DFT results

Crystal & Space group & Theory & Result \\
\hline
Al$_{3}$PtLu$_{3}$Ge$_{2}$ & No. 189 & r2SCAN+rVV10 & volume of the conventional unit cell 166.3 Å³; number of atoms in the cell 9 \\
CoAuO2 & P63/mmc & DFT (r2SCAN) & unit-cell volume (Z = 2) 87.60 Å³ \\
Rh2Ir2Pt4P3 & I41md & DFT (r2SCAN) & cell volume (44 atoms) 644.2 Å³; volume per atom 14.64 Å³ \\
Au$_{2}$CuTi & No. 47 & DFT (r2SCAN) & volume of the unit cell (Z = 2) 125.5 Å³ \\